First-principles data

r2SCAN+rVV10 run on F-43m InP(110) on Ima2 Ba2In2O5(100) finished: closest atomic contact across the interface = 2.05 Å, potential step due to the interface dipole = 1.02 eV
r2SCAN+rVV10 run on MgSiN2 (100) (Pna2_1) covered by TaP (001) (I4_1md) finished: closest atomic contact across the interface = 2.00 Å
r2SCAN+rVV10 run on PbSe (100) (Fm-3m) covered by Au (100) (Fm-3m), coincidence cell 2 finished: closest atomic contact across the interface = 2.71 Å, potential step due to the interface dipole = 0.904 eV
r2SCAN+rVV10 run on SrTa4O11 (10-12) (P6_322) covered by ScB2 (0001) (P6/mmm) finished: closest atomic contact across the interface = 2.08 Å
r2SCAN+rVV10 run on MoS2 (0001) (R3m) covered by Ba3SnO (110) (Pm-3m) finished: closest atomic contact across the interface = 3.05 Å, potential step due to the interface dipole = -2.94 eV
r2SCAN+rVV10 run on MgO (100) (Fm-3m) covered by TiC (100) (Fm-3m) finished: closest atomic contact across the interface = 2.25 Å, potential step due to the interface dipole = 1.54 eV
r2SCAN+rVV10 run on InGaO3 (0001) (P6_3/mmc) covered by Si3Ge (110) (P-4m2) [diamond structure (100)] finished: closest atomic contact across the interface = 1.60 Å, potential step due to the interface dipole = 0.606 eV
r2SCAN+rVV10 run on GaSe (0001) (P6_3/mmc) covered by ScGe (111) (Cmcm) finished: closest atomic contact across the interface = 2.89 Å, potential step due to the interface dipole = 0.17 eV